According to r²SCAN, Mg15Si (0001) in P-6m2 (top layer Mg, then 3 Mg) has a work function of 3.76 eV.

At the r²SCAN level, Cr6CN in P-1 shows a field gradient Vzz (C) of 0.80 ×10²¹ V/m², a field gradient's asymmetry (C) of 0.51, a field gradient Vzz (N) of 1.65 ×10²¹ V/m², a field gradient's asymmetry (N) of 0.92, a quadrupole coupling size (N) of 0.818 MHz and a highest NQR line (N) of 0.802 MHz.

According to HSE06, CsPaCl14 in P1 has a calculated least direct gap of 2.64 eV, a calculated band gap with spin-orbit coupling of 2.64 eV and a calculated least direct gap with spin-orbit coupling of 2.64 eV.

Measurements on unstrained Cr3Pt (A15, Pm-3n) find a = 4.706 Å. According to r²SCAN, A15 Cr3Pt (+0.75% biaxial strain parallel to (111)) has a lattice constant a of 4.637 Å, a density of 11.70 g/cm³, a mean distance to the nearest neighbour of 2.386 Å, a shortest distance from Pt to its first shell of neighbours of 2.589 Å, a longest distance from Pt to its first shell of neighbours of 2.595 Å and a strain normal to the (111) plane of -1.028 %.

At the r²SCAN with HSE06 band edges level, Sn_i in NASICON NaSn2(PO4)3 in R-3c (remark: further charges may be stable) shows a transition level above valence band (+4/+2) of 0.66 eV, a transition level below conduction band (+4/+2) of 4.70 eV, a transition level above valence band (0/-2) of 4.47 eV and a transition level below conduction band (0/-2) of 0.89 eV.

According to r²SCAN, FePt4 (110) in I4/m (top layer a half-occupied layer of Fe, then Pt) has a surface energy of 2.11 J/m².

At the r²SCAN+rVV10 level, Na2LiNp3Se6 in C2/m shows a magnetisation of 0.45 T.

According to r²SCAN+rVV10, SnGeSTe in Pm has a lattice constant a of 4.693 Å, a lattice constant b of 4.025 Å, a lattice constant c of 11.24 Å, a density of 5.490 g/cm³, a mean distance to the nearest neighbour of 2.631 Å and a β of the conventional cell of 90.86 °.

In the lab, YGa2 (P6/mmm) shows a superconducting temperature of 1.68 K (C32). According to r²SCAN, YGa2 in P6/mmm has an electron phonon coupling lambda of 0.58, a three lowest branches share of lambda of 66 %, a superconducting temperature of 1.6 K, a superconducting temperature anisotropic of 1.6 K, a superconducting temperature by McMillan's formula of 1.7 K and a superconducting temperature by Allen and Dynes formula of 1.8 K.

At the r²SCAN+rVV10 level, tetragonal Ir3Si(001) on a W(111) [Im-3m] substrate, coincidence cell 4 shows a work of separation of 6.22 J/m², a shortest distance across of 2.46 Å and a contact potential of 0.995 eV.

According to r²SCAN+rVV10, TlNdP2S7 (100) in P21/c (top layer Tl, then 2 S, from the bulk band edges) (remark: 4f levels left out) has a surface ionization energy of 6.09 eV.

According to r²SCAN shifted to the HSE06 gap, Bi2SnF8 in C2/m has a refractive index at long wavelengths of 1.86, an electronic permittivity of 3.45, a refractive index at 589 nm of 1.89, a birefringence at long wavelengths of 0.029, a birefringence at 589 nm of 0.028 and a Abbe number of 33.

At the r²SCAN with HSE06 band edges level, Li_Zn in stannite-type CuZn2InS4 (under the most favorable growth conditions for the defect) (remark: further charges may be stable) shows a formation energy with Fermi level at valence band top (charge 0) of 0.77 eV and a formation energy with Fermi level at valence band top (charge -1) of 1.17 eV.

At the r²SCAN level, Mg2Zn3Se5 in I4/mmm shows a density of states within about 0.2 eV of the Fermi level of 0.137 states/eV per atom.

At the r²SCAN level, KAg9Zn2 in I41/amd shows a formation energy of 0.00 eV per atom.

At the PBEsol level, CoRhSi4 in P4/mmm shows a density of states within about 0.4 eV of the Fermi level of 0.283 states/eV per atom, a shear modulus (Hill average) of 58.99 GPa, a Young's modulus (Hill average) of 159.3 GPa, a highest zone-centre vibration of the computed cell of 439.0 cm⁻¹, a Poisson's ratio (Hill average) of 0.350 and a longitudinal speed of sound in a polycrystal of 6.773 km/s.

According to LDA, VH in Cccm has a volume of 7.5 Å³ per atom.

According to r²SCAN, YHf2N3 in P63/mmc has a density of 10.70 g/cm³, an energy above competing phases of 121 meV/atom, a cohesive energy of 7.04 eV/atom and a states at Fermi level of 0.24 per eV per atom.

According to r²SCAN, IrPd3B2 in C2/m has a states at the Fermi level per eV per atom of its element (Ir 5d) of 0.33, a states at the Fermi level per eV per atom of its element (Pd 4d) of 0.25 and a states at the Fermi level per eV per atom of its element (B 2p) of 0.12.

According to r²SCAN, CaRhPN in P4/nmm has a states at the Fermi level of 0.19 per eV per atom.

According to HISS, neutral Vac_O in Zr3GaO in Cmcm (30-atom supercell) has a density of states within about 0.4 eV of the Fermi level of 0.436 states/eV per atom.

At the HSE06 level, C14H13ClO4 in P-1 shows a calculated least direct gap of 3.86 eV and a calculated band gap with spin-orbit coupling of 3.80 eV.

According to PET-OMat-S (machine-learned potential), La3LuIn4 in P4/mmm has a lowest optical phonon at the zone centre (negative if imaginary) of 40.85 cm⁻¹.

According to r²SCAN, ScMg5Pd6 in P2/m has a permittivity at 633 nm (ε1) of -8.9 and a permittivity at 633 nm (ε2) of 11.